DFT results

[r2SCAN+rVV10] C14H8Br2S2 [C2/c]: hull distance = 179 meV atom⁻¹, crystal binding energy relative to isolated atoms = 5.16 eV per atom, ρ = 2.15 g/cm^3
[r2SCAN+rVV10] orthorhombic ordered Ba0.75Ca0.25S [Cmmm]: hull distance = 56 meV atom⁻¹, crystal binding energy relative to isolated atoms = 5.05 eV per atom, ρ = 3.99 g/cm^3
[r2SCAN+rVV10] monoclinic H2HgS [C2/m]: hull distance = 73 meV atom⁻¹, crystal binding energy relative to isolated atoms = 2.18 eV per atom, ρ = 5.28 g/cm^3, E_form (SOC) = -0.043 eV per atom
[r2SCAN meta-GGA] Tb2O2(CO3) [Cmcm] (remark: 4f levels left out): hull distance = 0.0 meV atom⁻¹, ρ = 6.95 g/cm^3
[r2SCAN+rVV10] monoclinic CeCs3La2Te6 [C2/m]: hull distance = 0.0 meV atom⁻¹, crystal binding energy relative to isolated atoms = 4.25 eV per atom, ρ = 5.14 g/cm^3, E_form (SOC) = -1.727 eV per atom
[r2SCAN+U] Cs5CaNi4F15 [P63/mmc]: hull distance = 1 meV atom⁻¹, ρ = 4.80 g/cm^3
[r2SCAN+rVV10] monoclinic Ag2Br8Po [C2/m]: hull distance = 64 meV atom⁻¹, crystal binding energy relative to isolated atoms = 2.21 eV per atom, ρ = 4.81 g/cm^3, E_form (SOC) = -0.296 eV per atom
[r2SCAN+rVV10] monoclinic K2Se6Tb2Zr [C2/m] (remark: 4f levels left out): hull distance = 14 meV atom⁻¹, ρ = 4.87 g/cm^3
[r2SCAN+rVV10] tetragonal BiEu2K2Sb [P4mm]: hull distance = 66 meV atom⁻¹, crystal binding energy relative to isolated atoms = 2.84 eV per atom, ρ = 4.72 g/cm^3, E_form (SOC) = -0.836 eV per atom
[r2SCAN+rVV10] rhombohedral BiNaSe2 [R-3m]: hull distance = 0.0 meV atom⁻¹, crystal binding energy relative to isolated atoms = 3.13 eV per atom, ρ = 6.13 g/cm^3, E_form (SOC) = -0.782 eV per atom; vs measured: BiNaSe2 (NaCl type, disordered cations, Fm-3m): density = 6.4 g/cm³ (powder, pycnometer)
[r2SCAN meta-GGA] monoclinic F7Na3Zr [Cm]: hull distance = 15 meV atom⁻¹, crystal binding energy relative to isolated atoms = 4.88 eV per atom, ρ = 3.23 g/cm^3
[r2SCAN+U] monoclinic CaMn3O6 [P2_1/c]: hull distance = 5 meV atom⁻¹, ρ = 4.58 g/cm^3
[r2SCAN+rVV10] orthorhombic BaSc2Se4 [Cmcm]: hull distance = 38 meV atom⁻¹, crystal binding energy relative to isolated atoms = 5.17 eV per atom, ρ = 5.03 g/cm^3
[r2SCAN+U] orthorhombic Co2O10SeTe3 [Pnma]: hull distance = 0.0 meV atom⁻¹, ρ = 5.30 g/cm^3, E_form (SOC) = -1.173 eV per atom
[r2SCAN+rVV10] alpha-beryllium dibromide: hull distance = 0.0 meV atom⁻¹, crystal binding energy relative to isolated atoms = 3.42 eV per atom, ρ = 3.57 g/cm^3; vs measured: cohesive energy = 220.1 kcal/mol, density = 3.47 g/cm³ (printed as specific gravity)
[r2SCAN meta-GGA] monoclinic Cr4O2SSe [Pm]: hull distance = 161 meV atom⁻¹, crystal binding energy relative to isolated atoms = 4.40 eV per atom, ρ = 4.94 g/cm^3
[r2SCAN meta-GGA] tetragonal AgCu2S4Ta [I-42m]: hull distance = 48 meV atom⁻¹, crystal binding energy relative to isolated atoms = 4.43 eV per atom, ρ = 5.61 g/cm^3, E_form (SOC) = -0.623 eV per atom
[r2SCAN meta-GGA] monoclinic GeLaO5Sc [C2/c]: hull distance = 9 meV atom⁻¹, crystal binding energy relative to isolated atoms = 6.38 eV per atom, ρ = 5.17 g/cm^3
[r2SCAN+U+rVV10] CsCrCl3 [C2/c]: hull distance = 0.0 meV atom⁻¹, ρ = 3.53 g/cm^3
[r2SCAN+rVV10] monoclinic Bi2CrNa3Se6 [C2/m]: hull distance = 37 meV atom⁻¹, crystal binding energy relative to isolated atoms = 3.27 eV per atom, ρ = 5.72 g/cm^3, E_form (SOC) = -0.852 eV per atom
[r2SCAN meta-GGA] tetragonal AcN4NpSr [I4mm]: hull distance = 78 meV atom⁻¹, crystal binding energy relative to isolated atoms = 5.38 eV per atom, ρ = 8.60 g/cm^3, E_form (SOC) = -1.300 eV per atom
[r2SCAN+rVV10] BaCdAsI [R-3m]: hull distance = 72 meV atom⁻¹, crystal binding energy relative to isolated atoms = 3.23 eV per atom, ρ = 5.36 g/cm^3, E_form (SOC) = -1.209 eV per atom
[r2SCAN meta-GGA] tetragonal Cl2CuFK [I4/mcm]: hull distance = 21 meV atom⁻¹, crystal binding energy relative to isolated atoms = 3.33 eV per atom, ρ = 3.17 g/cm^3
[r2SCAN+rVV10] tetragonal ordered Ba0.5Sr0.5Te [P4/mmm]: hull distance = 24 meV atom⁻¹, crystal binding energy relative to isolated atoms = 4.35 eV per atom, ρ = 4.95 g/cm^3, E_form (SOC) = -2.045 eV per atom